- RbLi4La (space group P6/mmm): r2SCAN+rVV10 volume of the conventional unit cell 220.3 Å³, number of formula units Z 1, volume per atom 36.72 Å³
- Nb2BAs (space group P63/mmc, No. 194): r2SCAN+D3(BJ) volume of the conventional unit cell (8 atoms) 117.5 Å³
- AgTa (space group P4/nmm, No. 129): DFT-r2SCAN volume of the conventional unit cell (Z = 2) 70.69 Å³
- Cd4SeTe3 (space group Cm, No. 8): MACE-MPA-0 (machine-learned potential) volume of the conventional unit cell 561.6 Å³, number of formula units Z 2, volume per atom 35.10 Å³
- Fe5Ta4Sc (space group P4/mmm, No. 123): DFT-PBEsol volume of the conventional unit cell (10 atoms) 139.8 Å³
- ZnPbBe2Te4 (space group P3m1, No. 156): SevenNet-0 (machine-learned potential) volume of the conventional unit cell 231.8 Å³, number of formula units Z 1, volume per atom 28.98 Å³
- Cu3TiS4 (space group I-42m): DFT-r2SCAN volume of the conventional unit cell 294.4 Å³, number of atoms in the cell 16, volume per atom 18.40 Å³
- Zn2SiTe4 (space group I-42m): DFT-HSE06 volume of the conventional unit cell (14 atoms) 430.2 Å³